Calculated properties

- Eu2SiS4 (europium thiosilicate) (P21/m): r²SCAN stiffness coefficient c44 19.2 GPa, stiffness coefficient c55 31.7 GPa, stiffness coefficient c66 7.9 GPa, stiffness coefficient c15 -16.9 GPa, stiffness coefficient c25 1.9 GPa, stiffness coefficient c35 4.8 GPa
- Ba4SnI4 (C2/m): r2SCAN+rVV10 stiffness coefficient c44 6.2 GPa, stiffness coefficient c55 5.2 GPa, stiffness coefficient c66 13.3 GPa, stiffness coefficient c15 -2.6 GPa, stiffness coefficient c25 -2.0 GPa, stiffness coefficient c35 11.0 GPa
- VNiAs (Pnma): r²SCAN stiffness coefficient c11 238 GPa, stiffness coefficient c12 101 GPa, stiffness coefficient c13 92.8 GPa, stiffness coefficient c22 232 GPa, stiffness coefficient c23 125 GPa, stiffness coefficient c33 279 GPa
- Bi2SnS4 (C2/m): r2SCAN+rVV10 stiffness coefficient c11 54.6 GPa, stiffness coefficient c12 32.9 GPa, stiffness coefficient c13 27.7 GPa, stiffness coefficient c22 88.0 GPa, stiffness coefficient c23 32.6 GPa, stiffness coefficient c33 72.1 GPa
- Nb2CSeS (P3m1): r2SCAN+rVV10 stiffness coefficient c11 270 GPa, stiffness coefficient c12 54.9 GPa, stiffness coefficient c13 19.6 GPa, stiffness coefficient c33 71.8 GPa, stiffness coefficient c44 18.0 GPa, stiffness coefficient c14 0.1 GPa
- Sc2Ir3In (P-3m1): r²SCAN stiffness coefficient c11 321 GPa, stiffness coefficient c12 128 GPa, stiffness coefficient c13 118 GPa, stiffness coefficient c33 329 GPa, stiffness coefficient c44 86.6 GPa, stiffness coefficient c14 16.5 GPa
- Ge3Se4 (C2/m): r²SCAN stiffness coefficient c11 77.3 GPa, stiffness coefficient c12 36.0 GPa, stiffness coefficient c13 35.8 GPa, stiffness coefficient c22 97.5 GPa, stiffness coefficient c23 30.4 GPa, stiffness coefficient c33 85.1 GPa
- wöhlerite (Na2Ca4ZrNbSi4O17F): r²SCAN stiffness coefficient c11 211 GPa, stiffness coefficient c12 56.4 GPa, stiffness coefficient c13 70.5 GPa, stiffness coefficient c22 183 GPa, stiffness coefficient c23 69.3 GPa, stiffness coefficient c33 174 GPa
- WCo5Ga4 (P4/mmm): r²SCAN stiffness coefficient c11 278 GPa, stiffness coefficient c12 105 GPa, stiffness coefficient c13 155 GPa, stiffness coefficient c33 245 GPa, stiffness coefficient c44 135 GPa, stiffness coefficient c66 119 GPa
- Ti2VTe6 (C2/m): r2SCAN+rVV10 stiffness coefficient c11 42.0 GPa, stiffness coefficient c12 23.6 GPa, stiffness coefficient c13 20.2 GPa, stiffness coefficient c22 87.4 GPa, stiffness coefficient c23 16.1 GPa, stiffness coefficient c33 76.7 GPa
- Ba2Sr2Y2Cu6O13 (Fmm2): r²SCAN stiffness coefficient c11 251 GPa, stiffness coefficient c12 110 GPa, stiffness coefficient c13 57.9 GPa, stiffness coefficient c22 234 GPa, stiffness coefficient c23 54.3 GPa, stiffness coefficient c33 147 GPa
- C22H24CoN4O8 (P-1): r2SCAN+rVV10 stiffness coefficient c45 -5.3 GPa, stiffness coefficient c46 -3.7 GPa, stiffness coefficient c56 0.5 GPa
- Cu2ScInO4 (P-3m1): r²SCAN stiffness coefficient c11 206 GPa, stiffness coefficient c12 77.2 GPa, stiffness coefficient c13 108 GPa, stiffness coefficient c33 373 GPa, stiffness coefficient c44 19.6 GPa, stiffness coefficient c14 0.1 GPa
- RbGaS2 (C2/c): r2SCAN+rVV10 stiffness coefficient c11 53.6 GPa, stiffness coefficient c12 27.2 GPa, stiffness coefficient c13 22.6 GPa, stiffness coefficient c22 53.5 GPa, stiffness coefficient c23 22.6 GPa, stiffness coefficient c33 59.3 GPa
- Fe3GaSi2 (P6/mmm): r²SCAN stiffness coefficient c11 310 GPa, stiffness coefficient c12 84.9 GPa, stiffness coefficient c13 66.5 GPa, stiffness coefficient c33 300 GPa, stiffness coefficient c44 76.0 GPa
- Cs5BiO (Immm): r2SCAN+rVV10 stiffness coefficient c11 23.9 GPa, stiffness coefficient c12 6.3 GPa, stiffness coefficient c13 9.5 GPa, stiffness coefficient c22 32.4 GPa, stiffness coefficient c23 2.5 GPa, stiffness coefficient c33 14.3 GPa
- Sm2SiO4Se (Pbcm): r²SCAN stiffness coefficient c11 214 GPa, stiffness coefficient c12 79.8 GPa, stiffness coefficient c13 56.4 GPa, stiffness coefficient c22 211 GPa, stiffness coefficient c23 66.1 GPa, stiffness coefficient c33 210 GPa
- Ag5In (P-62m): r²SCAN stiffness coefficient c11 142 GPa, stiffness coefficient c12 88.6 GPa, stiffness coefficient c13 65.5 GPa, stiffness coefficient c33 155 GPa, stiffness coefficient c44 20.1 GPa
- WPt6Zn (P4/mmm): r²SCAN stiffness coefficient c11 361 GPa, stiffness coefficient c12 206 GPa, stiffness coefficient c13 213 GPa, stiffness coefficient c33 347 GPa, stiffness coefficient c44 120 GPa, stiffness coefficient c66 127 GPa
- La2Ta3O8S2 (Pnnm): r²SCAN stiffness coefficient c44 73.5 GPa, stiffness coefficient c55 74.5 GPa, stiffness coefficient c66 50.6 GPa
- CuBS2 (P21): r²SCAN stiffness coefficient c44 31.9 GPa, stiffness coefficient c55 24.8 GPa, stiffness coefficient c66 41.1 GPa, stiffness coefficient c15 -3.3 GPa, stiffness coefficient c25 8.0 GPa, stiffness coefficient c35 23.2 GPa
- ZnO (zinc oxide) (P63mc): r²SCAN stiffness coefficient c11 210 GPa, stiffness coefficient c12 133 GPa, stiffness coefficient c13 108 GPa, stiffness coefficient c33 234 GPa, stiffness coefficient c44 36.1 GPa
- FeTaO4 (iron(III) tantalate) (P2/c): r2SCAN+U stiffness coefficient c46 1.7 GPa
- ordered Sr1.5Ca1.5Ag2 (Amm2): r²SCAN stiffness coefficient c11 37.6 GPa, stiffness coefficient c12 25.2 GPa, stiffness coefficient c13 25.0 GPa, stiffness coefficient c22 46.9 GPa, stiffness coefficient c23 18.0 GPa, stiffness coefficient c33 44.1 GPa